According to DFT-PBEsol, Y3Cu3Sb4 (I-43d) has a unit cell volume (40 atoms) of 844.8 Å³ and a volume per atom of 21.12 Å³.

According to EAM (force field), FePdPt2 (#123) has a unit cell volume (Z = 1) of 55.45 Å³.

At the DFT (LDA) level, Pt2TeS (#69) (remark: doubtful: it relaxed to a cell whose proportions differ from the given one's by over 8%) shows a unit cell volume of 669.1 Å³, a number of formula units Z of 8 and a volume per atom of 20.91 Å³.

At the DFT-PBEsol level, Al4PSb3 (#25) shows a unit cell volume of 214.6 Å³ and a number of formula units Z of 1.

According to PET-OMat-S (machine-learned potential), ordered BaZr0.5Ti0.5O3 (#123) has a unit cell volume (10 atoms) of 141.9 Å³.

At the DFT-r2SCAN level, Na3SrYSe4 (P-43m) shows a unit cell volume (9 atoms) of 290.5 Å³.

At the DFT-HSE06 level, InAl4N2P3 (#160) shows a unit cell volume (hexagonal axes, 30 atoms) of 515.1 Å³ and a volume per atom of 17.17 Å³.

At the DFT-r2SCAN level, HfTi2C4 (#71) shows a unit cell volume (Z = 2) of 132.7 Å³ and a volume per atom of 9.477 Å³.

According to DFT-HSE06, LuZn2 (P6/mmm) has a unit cell volume of 58.52 Å³ and a number of formula units Z of 1.

According to DFT-r2SCAN, Ni31Si12 (P321) has a unit cell volume (Z = 1) of 457.9 Å³.

According to DFT-r2SCAN, K3Ir(CN)6 (#60) has a unit cell volume of 1208 Å³ and a number of formula units Z of 4.

At the PET-OMat-S+D3(BJ) (machine-learned potential) level, ordered Cs0.5K0.5Br (#225) shows a unit cell volume (16 atoms) of 574.5 Å³.

According to DFT-r2SCAN, Ag7Zn5 (#12) has a unit cell volume of 381.1 Å³ and a number of atoms in the cell of 24.

At the DFT (LDA) level, Zr2Br3Cl5 (#1) shows a unit cell volume of 269.9 Å³ and a number of formula units Z of 1.

At the DFT-PBEsol level, ordered In2Si0.5Ge0.5S5 (#1) shows a unit cell volume (16 atoms) of 432.4 Å³ and a volume per atom of 27.02 Å³.

At the DFT-r2SCAN level, AgPO3 (C2/m) shows a unit cell volume (Z = 4) of 218.8 Å³.

According to DFT-PBEsol, BaPSe3 (P21/c) has a unit cell volume (Z = 4) of 556.1 Å³.

At the BEEF-vdW level, NaVSi2O6 pyroxene shows a unit cell volume of 442.4 Å³ and a number of formula units Z of 4.

According to r²SCAN+U, Ce6Cu2ZrO16 (#70) has a unit cell volume of 2558 Å³ and a number of formula units Z of 8.

According to rev-vdW-DF2, K3ScBr6 (#12) has a unit cell volume of 698.3 Å³ and a number of atoms in the cell of 20.

According to TPSSh, Tl3NbSe4 (#217) has a unit cell volume (16 atoms) of 501.1 Å³.

According to PET-OMat-S+D3(BJ) (machine-learned potential), AlAsSiS (#156) has a unit cell volume (4 atoms) of 86.81 Å³ and a volume per atom of 21.70 Å³.

At the DFT-PBEsol level, LaAlGe2 (#63) shows a unit cell volume (Z = 4) of 350.9 Å³ and a volume per atom of 21.93 Å³.

At the DFT-r2SCAN level, YPtSi3 (#107) shows a unit cell volume of 172.8 Å³, a number of atoms in the cell of 10 and a volume per atom of 17.28 Å³.